Computed values

We ran DFT-HSE06 on monoclinic C4H14Cl2NO8Sm in P21, No. 4 (remark: 4f levels left out) and found that its calculated Eg (direct) is 6.49 eV.

When monoclinic La2CrTaN5 in P21, No. 4 is calculated with DFT-r2SCAN, the calculated Eg (direct) is 0.38 eV and the calculated band gap including spin-orbit coupling is 0.29 eV.

When monoclinic Be2AlVO6 in Cm, No. 8 is calculated with DFT-r2SCAN, the calculated Eg (direct) is 0.78 eV.

We ran DFT-HSE06 on cubic Sn3As8 in I213, No. 199 and found that its calculated Eg (direct) is 2.41 eV and its calculated band gap including spin-orbit coupling is 2.27 eV.